Task: estimate the r²SCAN result for cubic Laves phase LaOs₂.
Answer: unit cell volume (24 atoms) 460.8 Å³

Task: estimate the r²SCAN+U result for La2MnO4 [P42/ncm].
Answer: conventional cell volume (28 atoms) 412.2 Å³

Q: What does r²SCAN+rVV10 give for Ba2MnTiSe6 [P-3m1]?
A: The unit cell volume (Z = 1) is 254.1 Å³ and the volume per atom is 25.41 Å³.

Q: What does DFT-LDA give for the Ti-Al compound Ti₂Al [P6̄2m]?
A: The volume of the conventional unit cell (Z = 2) is 95.11 Å³.

Task: estimate the GGA-PBEsol result for RhCuTe4 [P2/m].
Answer: unit-cell volume (6 atoms) 142.2 Å³ and volume per atom 23.70 Å³

Task: estimate the GGA-PBE result for the Sc-Fe-Al compound ScFe₄Al₈ [I4/mmm].
Answer: unit cell volume (Z = 2) 369.7 Å³ and volume per atom 14.22 Å³

Q: What does HSE give for K3Ag2AuAs2 [C2/m]?
A: The unit cell volume is 454.6 Å³ and the number of formula units Z is 2.

Task: estimate the GGA-PBEsol result for the magnesium zinc oxide Mg₂ZnO₃ [I4/mmm].
Answer: cell volume V 113.8 Å³, number of atoms in the cell 12 and volume per atom 9.482 Å³

Task: estimate the SCAN result for SrCaZr2O6 [Fm-3m].
Answer: volume of the conventional unit cell (40 atoms) 562.2 Å³

Task: estimate the r²SCAN result for the iron palladium antimonide Fe₅PdSb₄ [Cm].
Answer: cell volume V 358.0 Å³ and number of formula units Z 2

Task: estimate the r²SCAN result for the barium niobium cobalt arsenide BaNb₂Co₂As₄ [Imma].
Answer: unit-cell volume 750.2 Å³, number of formula units Z 4 and volume per atom 20.84 Å³

Task: estimate the r²SCAN result for the Ti-Cu-Al compound Ti₃Cu₂Al₄ [C2/m].
Answer: unit cell volume (Z = 2) 269.5 Å³

Q: What does GGA-PBEsol give for Sc2Hf3ZrZn6 [I4mm]?
A: The volume of the unit cell (24 atoms) is 421.5 Å³.

Q: What does GGA-PBEsol give for PtAg3 [P63/mmc]?
A: The unit-cell volume (8 atoms) is 129.2 Å³ and the volume per atom is 16.15 Å³.

Task: estimate the HISS+SOC result for the lithium tantalum selenide LiTaSe₃ [R3c].
Answer: unit cell volume (hexagonal axes, Z = 6) 653.9 Å³

Q: What does revTPSS give for the lanthanum cadmium sulfide La₂CdS₄ [Fd3̄m]?
A: The conventional cell volume is 1621 Å³ and the number of atoms in the cell is 56.

Task: estimate the r²SCAN result for MgZn3O2S2 [Pmm2].
Answer: conventional cell volume 107.8 Å³, number of formula units Z 1 and volume per atom 13.48 Å³

Q: What does GGA-PBEsol give for Ca4Cu3AgTe4F4 [I-42m]?
A: The cell volume V is 600.7 Å³, the number of atoms in the cell is 32 and the volume per atom is 18.77 Å³.

Task: estimate the r²SCAN result for the dysprosium manganese silicide DyMn₂Si₂ [I4/mmm].
Answer: unit-cell volume 157.1 Å³, number of atoms in the cell 10 and volume per atom 15.71 Å³

Q: What does OFR2 give for the Rh-Cu-Al compound Rh₂CuAl [P2/m]?
A: The unit-cell volume (Z = 1) is 52.45 Å³.

Q: What does TM give for Mg₂ZrS₃O [Cm]?
A: The unit-cell volume is 285.2 Å³, the number of formula units Z is 2 and the volume per atom is 20.37 Å³.

Q: What does r²SCAN+U give for CoTeO₃ (cobalt tellurite) [Pnma]?
A: The unit cell volume (20 atoms) is 243.2 Å³ and the volume per atom is 12.16 Å³.

Q: What does r²SCAN give for NaPt [P-6m2]?
A: The unit cell volume is 33.02 Å³ and the number of formula units Z is 1.

Q: What does HSE give for the Fe-Ir-Ni-Ga compound FeIrNiGa [F4̄3m] (remark: doubtful)?
A: The unit cell volume is 211.7 Å³ and the number of formula units Z is 4.